Calculated properties

Task: estimate the DFT-r2SCAN result for Ca₃Cu₄Si₂ (C2/m, No. 12).
Answer: D(EF) 0.34 per eV per atom

Task: estimate the DFT-r2SCAN result for Y₈P₃NS₃ (R3̄m, No. 166).
Answer: D(EF) 0.49 per eV per atom

Q: What does DFT-r2SCAN give for La₅Ru₂Ag₂ (Cmce, No. 64)?
A: The bulk resistivity times mean free path along the axis where the product is largest is 51.4 ×10⁻¹⁶ Ω m².

Q: What does PET-OMat-S (machine-learned potential) give for Ru₇Al₂ (P3̄m1, No. 164)?
A: The lowest q = 0 optical phonon frequency ν_opt (minus sign if imaginary) is 88.25 cm⁻¹.

Task: estimate the r2SCAN+rVV10 result for YZnInTe₃ (P2₁/m, No. 11).
Answer: me* (DOS) 0.48 m₀, effective density of states in the conduction band at room temperature 8.3e+18 cm⁻³, energy distance from the lowest conduction band to the next 0.33 eV, hole mass 0.41 m₀, hole DOS mass mdh 0.85 m₀ and effective density of states in the valence band at room temperature 2e+19 cm⁻³

Task: estimate the DFT-r2SCAN result for YBiV2O8 (I-4m2).
Answer: lowest q = 0 optical phonon frequency ν_opt (minus sign if imaginary) 81.72 cm⁻¹, average high-frequency dielectric constant 4.658, static refractive index n(0) averaged over directions 2.158 and birefringence Δn (ne − no) 0.253

Task: estimate the r2SCAN+rVV10 result for GeP (R3̄m, No. 166).
Answer: mean Bader charge on germanium atoms 0.52 e and mean Bader charge on phosphorus atoms -0.52 e

Task: estimate the DFT-r2SCAN result for In₇Sn₅Bi (Cm, No. 8).
Answer: calculated Eg (with SOC) 0.00 eV